Simulation summary

* ZnTi6Sb [#200]: r²SCAN formation energy relative to the convex hull 28 meV atom⁻¹, atomization energy per atom 4.28 eV atom⁻¹, mass density 5.79 g/cm³, formation energy per atom including spin-orbit coupling -0.261 eV atom⁻¹
* ZrCeCa2P4 [#10]: r²SCAN formation energy relative to the convex hull 14 meV atom⁻¹, atomization energy per atom 4.91 eV atom⁻¹, mass density 3.93 g/cm³
* SnBa6Ge2 [#71]: r²SCAN formation energy relative to the convex hull 72 meV atom⁻¹, atomization energy per atom 3.19 eV atom⁻¹, mass density 4.76 g/cm³, formation energy per atom including spin-orbit coupling -0.612 eV atom⁻¹
* Pu2CeK3O9 [#8]: r²SCAN formation energy relative to the convex hull 49 meV atom⁻¹, atomization energy per atom 5.36 eV atom⁻¹, mass density 6.16 g/cm³, formation energy per atom including spin-orbit coupling -2.842 eV atom⁻¹
* Pd2NiF8 [#12]: r2SCAN+U formation energy relative to the convex hull 76 meV atom⁻¹, mass density 5.22 g/cm³
* InNb4Te8 [Imm2]: r2SCAN+rVV10 formation energy relative to the convex hull 0.0 meV atom⁻¹, atomization energy per atom 4.36 eV atom⁻¹, mass density 6.89 g/cm³, formation energy per atom including spin-orbit coupling -0.527 eV atom⁻¹
* PbXe3F18As2 [#12]: r2SCAN+rVV10 formation energy relative to the convex hull 0.0 meV atom⁻¹, atomization energy per atom 2.84 eV atom⁻¹, mass density 4.65 g/cm³, formation energy per atom including spin-orbit coupling -1.786 eV atom⁻¹
* cobalt metaphosphate [#15]: r2SCAN+U formation energy relative to the convex hull 0.0 meV atom⁻¹, mass density 3.36 g/cm³